## CdSiCl6 (#148)
PET-MAD-S 1.6 (machine-learned potential) results
unit cell volume (hexagonal axes): 530.9 Å³
number of formula units Z: 3
volume per atom: 22.12 Å³

## Ru5Ag3 (#38)
hybrid DFT (HSE06) results
unit-cell volume (Z = 2): 243.7 Å³

## CsCl-type IrAl
DFT (PBE) results
cell volume V: 27.42 Å³
number of atoms in the cell: 2

## Bi8O8TeSe3 (#12)
DFT (PBEsol) results
unit cell volume (Z = 2): 745.8 Å³

## BaCoCu2 (#166)
DFT (PBEsol) results
unit cell volume (hexagonal axes): 239.0 Å³
number of formula units Z: 3
volume per atom: 19.92 Å³

## CaBi (#194)
r2SCAN+rVV10 results
cell volume V: 136.8 Å³
number of formula units Z: 2

## CaSi6N8 (#44)
DFT (r2SCAN) results
unit cell volume: 351.0 Å³
number of formula units Z: 2

## CuS (#225)
BLYP results
volume of the conventional unit cell: 127.1 Å³
number of atoms in the cell: 8
volume per atom: 15.89 Å³

## ordered Si0.125Ge0.875 (#25)
DFT (PBE) results
unit cell volume: 375.5 Å³
number of atoms in the cell: 16

## Sc3Hf3MnSe2 (P-62m)
DFT (PBEsol) results
volume of the unit cell (Z = 1): 167.8 Å³

## Zr3CuZn2 (#123)
DFT (LDA) results
unit cell volume (Z = 1): 101.0 Å³

## AgAl (#59)
DFT (PBEsol) results
unit cell volume: 64.34 Å³
number of atoms in the cell: 4
volume per atom: 16.09 Å³

## NbNi9In2 (#123)
PET-OMat-S (machine-learned potential) results
volume of the unit cell (12 atoms): 153.1 Å³
volume per atom: 12.76 Å³

## Sm3Tl5 (#63)
DFT (r2SCAN) results
unit-cell volume: 885.1 Å³
number of atoms in the cell: 32

## HfSiC2 (#186)
DFT (PBEsol) results
unit cell volume (8 atoms): 103.8 Å³

## YOs2Si2 (#139)
DFT (r2SCAN) results
cell volume (10 atoms): 166.8 Å³